Calculated properties

| formula | symmetry | theory | mean distance from the Ta site to its 12 nearest neighbours [Å] |
|---|---|---|---|
| Ta2RhNi8 | C2/m | DFT-r2SCAN | 2.586 |